First-principles data

monoclinic I3 Rb1 Ti1 (C2/m, no. 12)
functional: HSE06 hybrid DFT
largest unsigned sphere-projected magnetic moment among titanium sites: 1.71 Bohr magnetons

monoclinic Al1 In1 O4 Sr1 (P2₁/m, no. 11)
functional: r2SCAN meta-GGA
ρ_calc: 4.73 g/cm³
decomposition energy ΔE_d (compound minus competing phases): 71 meV per atom
cohesive energy of the solid: 5.45 eV atom⁻¹

triclinic Bi5 Co1 Fe4 O15 (P1, no. 1)
functional: r2SCAN+U
C44: 38.5 GPa
C55: 68.5 GPa
C66: 60.2 GPa
C14: -14.1 GPa
C15: -22.0 GPa
C16: -24.7 GPa

tetragonal Pt5 Ti2 V1 (P4/mmm, no. 123), u: 4.9, double counting: fixed, bands: r2scan, kelvin: 600
functional: r2SCAN+DMFT at 600 K with U = 4.9 eV and a fixed double counting, paramagnetic
DMFT spectral gap in the paramagnetic state: 0.0 eV
maximum single-axis long-lived local moment of the paramagnetic phase from DMFT: 1.23 Bohr magnetons
largest DMFT instantaneous local moment m_inst along the spin quantisation axis: 2.194 Bohr magnetons

rhombohedral Ir1 O6 Y3 (R-3, no. 148), 600 K
functional: r2SCAN meta-GGA
lattice thermal conductivity (κ_l) along [100]: 4.6 W/(m·K)
b-axis lattice thermal conductivity: 4.6 W/(m·K)
lattice thermal conductivity along the c axis: 3.2 W/(m·K)

tetragonal Au1 O2 Rb5 Se1 (P4/mmm, no. 123)
functional: r2SCAN+rVV10
CBM effective mass: 1.00 m₀

tetragonal HfO₂ (101)/rhombohedral B₆As (01-12)
functional: r2SCAN+rVV10 with HSE06 band edges
valence band discontinuity ΔE_v (positive if higher in the film): -2.70 eV
conduction band discontinuity ΔE_c (positive if higher in the film): 0.21 eV

trigonal Ag1 Cr1 F6 Mg1 (P-31c, no. 163)
functional: r2SCAN+U
zz component of the Ag electric-field-gradient tensor in its principal axis system: -1.91 ×10²¹ V/m²
asymmetry parameter of the electric field gradient at Ag: 0.00
zz component of the Mg electric-field-gradient tensor in its principal axis system: 0.67 ×10²¹ V/m²
asymmetry parameter of the electric field gradient at Mg: 0.00
magnitude of the Mg quadrupole coupling constant: 3.22 MHz
highest Mg NQR frequency: 0.965 MHz

Ti2Pt2Cu2InAl (P-4m2), neutral Cu vacancy, 32-atom cell
functional: SG4
near-Fermi-level density of states (DOS, window half-width ≈ 0.4 eV): 0.469 states/eV per atom

rhombohedral Al1 Fe4 Si3 (R3, no. 146)
functional: r2SCAN meta-GGA
average volume per atom: 11.4 Å^3/atom

η-AuSn₄ (Ccce, no. 68), (001) biaxial strain, ε = +1.6%
functional: r2SCAN meta-GGA
frequency of the lowest Γ-point optical mode (negative values denote imaginary frequencies): 31.69 cm^-1

CrVO4-type InPO4 (Cmcm), In vacancy
functional: r2SCAN with HSE06 band edges
remark: further charges may be stable
number of unpaired spins in charge state -1: 2
number of unpaired spins in charge state -2: 1
number of unpaired spins in charge state -3: 0.00

monoclinic Ca1 O5 Si1 V1 (C2/c, no. 15)
functional: r2SCAN+U
B_0: 141 GPa

monoclinic Ba1 Pd1 S1 Se1 (P2₁/m, no. 11)
functional: HSE06 hybrid DFT
theoretical band gap E_g: 1.26 eV

hexagonal Al6 La1 Y2 (P6/mmm, no. 191)
functional: r2SCAN meta-GGA
enthalpy of formation: -0.51 eV atom⁻¹

monoclinic Ag1 Fe1 O8 Se2 (C2/m, no. 12)
functional: r2SCAN+U
rms displacement of Se along the b axis at 298 K: 0.080 Å
rms vibrational amplitude of selenium in the c direction at 298 K: 0.094 Å
rms vibrational amplitude of O in the a direction at 298 K: 0.136 Å
rms displacement of O along the b axis at 298 K: 0.133 Å
rms vibrational amplitude of oxygen in the c direction at 298 K: 0.125 Å

monoclinic Au2 P3 (C2/m, no. 12)
functional: r2SCAN meta-GGA
C44: 51.9 GPa
C55: 39.4 GPa
C66: 16.8 GPa
C15: -37.1 GPa
C25: 0.7 GPa
C35: -8.4 GPa

hexagonal S2 Sc1 Tl1 (P6₃/mmc, no. 194), mobile electrons
functional: HSE06 + spin-orbit coupling
S at carrier concentration 1e+18 cm⁻³ and T = 300 K: -632 μV/K
S at carrier concentration 1e+19 cm⁻³ and T = 300 K: -435 μV/K
S at carrier concentration 1e+20 cm⁻³ and T = 300 K: -249 μV/K
S at carrier concentration 1e+21 cm⁻³ and T = 300 K: -86 μV/K

Rb2U2HfTe6 (C2/m)
functional: r2SCAN+rVV10
average atomic basin volume of rubidium from Bader analysis: 30.5 Å3
average atomic basin volume of uranium from Bader analysis: 24.1 Å3
average atomic basin volume of hafnium from Bader analysis: 15.6 Å3
average atomic basin volume of tellurium from Bader analysis: 48.2 Å3

Na2TiOS2 (P21/c), electrons
functional: r2SCAN + spin-orbit coupling
remark: The electrons are so heavy that they may hop rather than move in bands, which the calculation assumes
S at carrier concentration 1e+18 cm⁻³ and T = 300 K: -772 μV/K
S at carrier concentration 1e+19 cm⁻³ and T = 300 K: -573 μV/K
S at carrier concentration 1e+20 cm⁻³ and T = 300 K: -375 μV/K
S at carrier concentration 1e+21 cm⁻³ and T = 300 K: -181 μV/K

triclinic Ba13 Nb14 O42 (P-1, no. 2)
functional: r2SCAN meta-GGA
C44: 106 GPa
C55: 93.7 GPa
C66: 108 GPa
C14: 8.5 GPa
C15: -7.1 GPa
C16: -15.3 GPa

trigonal Ba1 La1 Pd2 Zn2 (P-3m1, no. 164)
functional: r2SCAN meta-GGA
Drude plasma energy ħΩ_p: 3.91 eV
rms Fermi velocity ⟨v_F²⟩^(1/2): 4.24 ×10⁵ m/s
ρλ: 16.2 ×10⁻¹⁶ Ω m²
minimum plasma frequency: 2.48 eV
ħω_p (max): 4.45 eV
electrical resistivity times electron mean free path (ρ·λ) for transport along the best axis: 13.4 ×10⁻¹⁶ Ω m²

Y2CuAl (Amm2)
functional: r2SCAN meta-GGA
yttrium 4d density of states at the Fermi energy per eV per yttrium atom: 1.11
copper 3d density of states at the Fermi energy per eV per copper atom: 0.11
aluminum 3p density of states at the Fermi energy per eV per aluminum atom: 0.60

rhombohedral Pd3 Te4 (R-3m, no. 166)
functional: r2SCAN+rVV10
remark: metallic, and in good metals electrons carry most of the heat
K/G: 2.57
P-wave velocity V_P: 3.42 km s⁻¹
speed of sound (transverse waves): 1.73 km s⁻¹
average speed of sound: 1.94 km s⁻¹
Debye temperature θ_D: 202 K
minimum lattice contribution to the thermal conductivity: 0.47 W/(m·K)